Computed values

In₃Se₂S [P3m1, #156] by rev-vdW-DF2 -> volume of the unit cell 344.7 Å³, number of atoms in the cell 12, volume per atom 28.72 Å³
calcium cyanamide [R3̄m, #166] by GGA-PBEsol -> volume of the unit cell (hexagonal axes) 171.1 Å³, number of atoms in the cell 12
Tl₂NpCl₆ [P2₁/c, #14] by r²SCAN+rVV10 -> volume of the unit cell 532.1 Å³, number of formula units Z 2, volume per atom 29.56 Å³
In₃GaN₂As₂ [Pmm2, #25] by OFR2 -> volume of the unit cell 159.0 Å³, number of formula units Z 1
PdAg [Pmmn] by PET-OMAD-S (machine-learned potential) -> volume of the unit cell (Z = 2) 62.00 Å³
Pa₂PBr₂ [C2/m, #12] by r²SCAN+rVV10 -> volume of the unit cell (Z = 2) 269.4 Å³
Sc₂Y [R3̄m, #166] by GGA-PBEsol -> volume of the unit cell (hexagonal axes, 9 atoms) 232.2 Å³, volume per atom 25.80 Å³
LaW2As5 [P-1] by r²SCAN+rVV10 -> volume of the unit cell 314.7 Å³, number of atoms in the cell 16, volume per atom 19.67 Å³
tungsten aluminum boride [Cmcm, #63] by r²SCAN -> volume of the unit cell 138.4 Å³, number of formula units Z 4, volume per atom 11.53 Å³
In₄Sn₄Bi₃Sb [P3m1, #156] by GGA-PBEsol -> volume of the unit cell (12 atoms) 349.5 Å³
U₅BN₄ [I4/m, #87] by r²SCAN -> volume of the unit cell (20 atoms) 307.2 Å³
Cu₂AuAl [P4/mmm, #123] by r²SCAN -> volume of the unit cell 54.75 Å³, number of atoms in the cell 4